Co1 Rh2 Ti3 (P4/mmm, No. 123)
functional: r²SCAN
magnetization M: 0.0 Bohr magnetons per atom

FeCu2Ga3 (P4/mmm)
functional: LDA
calculated electronic band gap: 0.0 eV

CdSnSbP (Cc)
functional: r2SCAN+rVV10
Pugh's ratio B/G: 2.19
compressional wave velocity: 4.03 km/s
v<sub>t</sub>: 2.14 km/s
average sound speed v<sub>avg</sub>: 2.39 km/s
Debye temperature: 231 K
theoretical minimum κ<sub>L</sub>: 0.49 W m-1 K-1

Al1 Ga1 K2 Te4 (I-42m, No. 121)
functional: SevenNet-0 (machine-learned potential)
G<sub>VRH</sub>: 7.71 GPa
Hill Young's modulus E<sub>H</sub>: 20.02 GPa
C<sub>11</sub>: 24.73 GPa
C<sub>12</sub>: 12.21 GPa
C<sub>13</sub>: 8.60 GPa
C<sub>33</sub>: 43.28 GPa

wurtzite BeSe, point defect Be<sub>i</sub>, growth conditions giving the lowest defect formation energy
functional: r2SCAN with HSE06 band edges
formation energy in the -4 charge state with the Fermi level at the valence band maximum: 20.28 eV

Fe1 Ga1 Pb1 (F-43m, No. 216)
functional: PBEsol+SOC
remark: not the ground state
calculated electronic band gap: 0.0 eV

a-HfO<sub>2</sub> covered by Co<sub>3</sub>Cd
functional: r²SCAN
remark: a learned potential made the glass
Φ<sub>m</sub>,vac (separated metal slab): 3.982 eV
unrelaxed work of adhesion: 0.714 J m⁻²

Er3 Nd1 S6 (P2<sub>1</sub>/m, No. 11), point defect H<sub>i</sub>
functional: HSE06
remark: 4f levels left out
(+1/-1) level relative to the valence band maximum: 1.42 eV
(+1/-1) level's depth below the conduction band minimum: 0.38 eV

Ag2 Ca1 F8 Zn1 (P-1, No. 2)
functional: r²SCAN
silver electric field gradient (V<sub>zz</sub>): -16.3 ×10²¹ V/m²
EFG asymmetry parameter η at the Ag site: 0.19
calcium electric field gradient (V<sub>zz</sub>): 4.19 ×10²¹ V/m²
EFG asymmetry parameter η at the Ca site: 0.12
modulus of the calcium nuclear quadrupole coupling e²Qq/h: 4.13 MHz
position of the highest-frequency peak in the calcium NQR spectrum: 0.884 MHz

C12H14O2 (P-1)
functional: HSE06
calculated smallest valence-to-conduction band separation at the same k-point: 5.70 eV
calculated band gap in the presence of spin-orbit coupling: 5.68 eV

Al2 O3 (C2/m, No. 12), S<sub>i</sub> migration, θ-phase, neutral
functional: HSE06
[0 1 0] migration barrier: 0.02 eV

Ag2AsS2 (Pc)
functional: r²SCAN
elastic constant C<sub>44</sub>: 15.8 GPa
elastic constant C<sub>55</sub>: 12.0 GPa
elastic constant C<sub>66</sub>: 16.5 GPa
elastic constant C<sub>15</sub>: 1.8 GPa
elastic constant C<sub>25</sub>: -2.7 GPa
elastic constant C<sub>35</sub>: -1.9 GPa